When BaOTeZn in P6₃mc, No. 186 is calculated with r²SCAN+rVV10, the field gradient Vzz (Ba) is 12.8 ×10²¹ V/m², the field gradient's asymmetry (Ba) is 0.00, the quadrupole coupling size (Ba) is 72.9 MHz, the highest NQR line (Ba) is 36.5 MHz, the field gradient Vzz (Zn) is -7.28 ×10²¹ V/m² and the field gradient's asymmetry (Zn) is 0.00.

When C₁₅H₂₁NO₃ in P2₁, No. 4 is calculated with r²SCAN+rVV10, the field gradient Vzz (N) is -11.3 ×10²¹ V/m², the field gradient's asymmetry (N) is 0.03, the quadrupole coupling size (N) is 5.59 MHz and the highest NQR line (N) is 4.24 MHz.

We ran r²SCAN+U on GaMn₂O₄ in P4₁22, No. 91 and found that its field gradient Vzz (Ga) is 5.72 ×10²¹ V/m², its field gradient's asymmetry (Ga) is 0.61, its quadrupole coupling size (Ga) is 23.6 MHz and its highest NQR line (Ga) is 12.5 MHz.

We ran r2SCAN on NaCaSiO3(OH) in P21 and found that its field gradient Vzz (Na) is 1.85 ×10²¹ V/m², its field gradient's asymmetry (Na) is 0.46, its quadrupole coupling size (Na) is 4.66 MHz, its highest NQR line (Na) is 2.41 MHz, its field gradient Vzz (Ca) is -1.90 ×10²¹ V/m² and its field gradient's asymmetry (Ca) is 0.19.

We ran r2SCAN on CrIr₂Rh₆ in C2/m, No. 12 and found that its field gradient Vzz (Cr) is 0.74 ×10²¹ V/m², its field gradient's asymmetry (Cr) is 0.72, its quadrupole coupling size (Cr) is 2.69 MHz and its highest NQR line (Cr) is 1.46 MHz.

We ran r2SCAN on CGa₄N₃Zr₈ in P3̄m1, No. 164 and found that its field gradient Vzz (C) is 0.28 ×10²¹ V/m² and its field gradient's asymmetry (C) is 0.00.

We ran r²SCAN+rVV10 on CeH₂O₆P₂ in P3̄m1, No. 164 and found that its field gradient Vzz (P) is -2.49 ×10²¹ V/m², its field gradient's asymmetry (P) is 0.00, its field gradient Vzz (O) is 8.11 ×10²¹ V/m², its field gradient's asymmetry (O) is 0.07, its quadrupole coupling size (O) is 5.02 MHz and its highest NQR line (O) is 1.51 MHz.

When Pt₃Sc₄Sn in R3̄m, No. 166 is calculated with r2SCAN, the field gradient Vzz (Sn) is -5.15 ×10²¹ V/m² and the field gradient's asymmetry (Sn) is 0.00.

We ran r2SCAN on GaIn in Pmmm, No. 47 and found that its field gradient Vzz (In) is 1.12 ×10²¹ V/m², its field gradient's asymmetry (In) is 0.22, its quadrupole coupling size (In) is 21.0 MHz, its highest NQR line (In) is 3.48 MHz, its field gradient Vzz (Ga) is -1.30 ×10²¹ V/m² and its field gradient's asymmetry (Ga) is 0.46.

When AlFeIrO₆ in P3̄1c, No. 163 is calculated with r²SCAN+U, the field gradient Vzz (O) is 7.30 ×10²¹ V/m², the field gradient's asymmetry (O) is 0.50, the quadrupole coupling size (O) is 4.52 MHz and the highest NQR line (O) is 1.30 MHz.

We ran r²SCAN+rVV10 on C10H24Cl2GeP2 in C2/c and found that its field gradient Vzz (Cl) is 9.58 ×10²¹ V/m², its field gradient's asymmetry (Cl) is 0.05, its quadrupole coupling size (Cl) is 18.9 MHz and its highest NQR line (Cl) is 9.46 MHz.

We ran r2SCAN on AuNdPb in P6₃/mmc, No. 194 and found that its field gradient Vzz (Pb) is -9.96 ×10²¹ V/m² and its field gradient's asymmetry (Pb) is 0.00.

When InOSrY₂ in P4/mmm, No. 123 is calculated with r2SCAN, the field gradient Vzz (Sr) is -1.43 ×10²¹ V/m², the field gradient's asymmetry (Sr) is 0.00, the quadrupole coupling size (Sr) is 10.5 MHz, the highest NQR line (Sr) is 1.75 MHz, the field gradient Vzz (Y) is -5.24 ×10²¹ V/m² and the field gradient's asymmetry (Y) is 0.96.

We ran r²SCAN+rVV10 on Bi₃La in I4/mmm, No. 139 and found that its field gradient Vzz (La) is 4.30 ×10²¹ V/m², its field gradient's asymmetry (La) is 0.00, its quadrupole coupling size (La) is 21.4 MHz and its highest NQR line (La) is 4.59 MHz.

When Au₈GaK₄ in C2/m, No. 12 is calculated with r2SCAN, the field gradient Vzz (Ga) is 8.52 ×10²¹ V/m², the field gradient's asymmetry (Ga) is 0.32, the quadrupole coupling size (Ga) is 35.2 MHz and the highest NQR line (Ga) is 17.9 MHz.

We ran r2SCAN on GaIn₄RhY in P4/mmm, No. 123 and found that its field gradient Vzz (Ga) is 4.60 ×10²¹ V/m², its field gradient's asymmetry (Ga) is 0.00, its quadrupole coupling size (Ga) is 19.0 MHz and its highest NQR line (Ga) is 9.52 MHz.